First-principles data

With r2SCAN, we obtain for B8 Sc3 Zr1 in P6/mmm a cell volume V of 121.3 Å³, a number of formula units Z of 1 and a volume per atom of 10.11 Å³.
Calculations on As1 H1 O3 in R-3 with PBE+D3 yield a volume of the conventional unit cell (hexagonal axes) of 268.4 Å³ and a number of atoms in the cell of 30.
With HSE06, we obtain for P2 Pt4 S3 Si3 in R3 a unit cell volume (hexagonal axes, Z = 3) of 571.7 Å³.
Calculations on Au1 O4 S1 in I-4 with r2SCAN+D4 yield a cell volume of 156.6 Å³, a number of formula units Z of 2 and a volume per atom of 13.05 Å³.
Calculations on ZnCdSSe in Cm with r2SCAN yield a conventional cell volume of 383.9 Å³ and a number of formula units Z of 4.
Calculations on S4 Si1 Zn2 in I-4 with r2SCAN yield a conventional cell volume of 593.6 Å³ and a number of formula units Z of 4.
Calculations on S3 Si1 Sr1 in P212121 with r2SCAN+rVV10 yield a conventional cell volume (Z = 4) of 471.8 Å³ and a volume per atom of 23.59 Å³.
With optB88-vdW, we obtain for K1 O6 Sc1 Zr2 in P4/mmm a unit cell volume of 136.8 Å³ and a number of formula units Z of 1.
Calculations on LaCu2BiO2S2 in P4mm with MS-B86bl yield a unit-cell volume of 132.7 Å³ and a number of atoms in the cell of 8.
With r2SCAN, we obtain for Mo1 O3 Tl1 in P4mm a unit-cell volume of 82.60 Å³, a number of formula units Z of 1 and a volume per atom of 16.52 Å³.
With HSEsol, we obtain for Ga1 Li1 Se6 Sn2 in Cc a conventional cell volume (Z = 4) of 1166 Å³.
With r2SCAN, we obtain for Fe6 Mn1 Si1 in Cmmm a unit cell volume of 743.7 Å³ and a number of formula units Z of 8.
Calculations on Cl8 K3 Li1 Mg2 in P-3m1 with r2SCAN+rVV10 yield a volume of the unit cell of 373.8 Å³ and a number of atoms in the cell of 14.
With LDA, we obtain for Bi1 Ca2 O6 Sc1 in R3 a cell volume (hexagonal axes, 30 atoms) of 386.7 Å³ and a volume per atom of 12.89 Å³.
With r2SCAN+D3(BJ)-ATM, we obtain for Br2 I2 La1 O4 Y3 in I4mm a volume of the unit cell of 545.6 Å³, a number of formula units Z of 2 and a volume per atom of 22.73 Å³.
Calculations on S4 Sn3 Te2 in P3m1 with rev-vdW-DF2 yield a unit cell volume (Z = 1) of 232.2 Å³.
With PBEsol, we obtain for Ga2 In1 N3 in Cm a unit cell volume (24 atoms) of 304.2 Å³.
With HISS, we obtain for Hf1 P1 Sb1 Zr1 in P-6m2 a volume of the conventional unit cell of 164.5 Å³ and a number of atoms in the cell of 8.
Calculations on YFeIrSi2 in I-4m2 with PBEsol yield a unit cell volume of 153.9 Å³ and a number of formula units Z of 2.
Calculations on Cr2 O6 Sb1 in P-31c with r2SCAN yield a unit cell volume of 183.6 Å³ and a number of atoms in the cell of 18.
Calculations on TiPtH in P4/nmm with r2SCAN yield a cell volume V (6 atoms) of 67.86 Å³.
With r2SCAN, we obtain for Hg3 Mg5 in P63/mcm a unit cell volume of 344.5 Å³ and a number of formula units Z of 2.
With PBEsol, we obtain for O4 Si1 Ti1 in Pnc2 a cell volume V (Z = 2) of 106.4 Å³.
With PBEsol, we obtain for In1 N2 Sc1 in Pmc21 a cell volume of 118.2 Å³, a number of formula units Z of 2 and a volume per atom of 14.78 Å³.
With r2SCAN, we obtain for Mg3 Ru1 Tb2 in P4/mmm a unit-cell volume (6 atoms) of 142.1 Å³.
With r2SCAN, we obtain for CuGa3P2Se2 in P-4m2 a cell volume V (8 atoms) of 168.1 Å³.
Calculations on F5 Li2 O1 Ta1 in P31 with SevenNet-l3i5+D3(BJ) (machine-learned potential) yield a unit cell volume of 296.6 Å³ and a number of formula units Z of 3.
With r2SCAN, we obtain for As2 Mn1 Zn2 in P-4m2 a cell volume (5 atoms) of 101.6 Å³.
Calculations on As1 H1 Rb4 in C2/c with r2SCAN+rVV10 yield a unit cell volume (24 atoms) of 997.2 Å³ and a volume per atom of 41.55 Å³.
Calculations on Al1 As1 In1 P1 in P-4m2 with PBEsol yield a unit cell volume of 192.2 Å³, a number of atoms in the cell of 8 and a volume per atom of 24.03 Å³.
With PET-OMat-S (machine-learned potential), we obtain for B1 ZnO a conventional cell volume (Z = 4) of 81.78 Å³ and a volume per atom of 10.22 Å³.
Calculations on Co1 Fe1 Ni1 in Imm2 with LDA yield a conventional cell volume (6 atoms) of 60.95 Å³.